Computed values

formula  space group  system  functional  result
tetragonal CaY₂CSb  P4/mmm  -  r2SCAN meta-GGA  Bader volume averaged over Ca sites 13.9 Å3; Bader volume averaged over Y sites 17.4 Å3; Bader volume averaged over C sites 20.6 Å3; Bader volume averaged over Sb sites 48.1 Å3
cubic KMgF₃ (100)/tetragonal Pb₂ZrTiO₆ (110) [perovskite (100)]  -  -  r²SCAN+rVV10 with HSE06 band edges  valence band offset ΔE_v (positive if lower in Pb₂ZrTiO₆) -3.75 eV
trigonal NaCaCeCl₆  P3̄1c  -  r²SCAN+U  valence-band separation E_v1 − E_v2 within the VBM spin channel 0.00 eV; magnitude of the VBM offset between spin channels 1.96 eV
KCdPuTe3  Cmcm  -  r²SCAN+rVV10  hull distance 4 meV/atom; cohesive energy E_c 3.38 eV per atom; density 6.21 g cm⁻³; ΔE_f with SOC -1.117 eV per atom
tetragonal Cd₆FeO₈  I4/mmm  -  HSE06 hybrid DFT  calculated band-gap energy 1.38 eV
Ba5SrPt4  C2/m  -  r2SCAN meta-GGA  formation enthalpy -0.74 eV per atom
monoclinic SrAgO₂  C2/m  for T = 300 K  r2SCAN meta-GGA  median free path ℓ of the phonons that carry heat 18 nm; median heat-carrier speed 2.0 km s⁻¹; median lifetime of heat-carrying phonons 11 ps
monoclinic RhAsP  P2₁/c  -  DFT (PBEsol)  lowest optical-branch frequency at the BZ center (negative for an imaginary mode) 120.0 cm^-1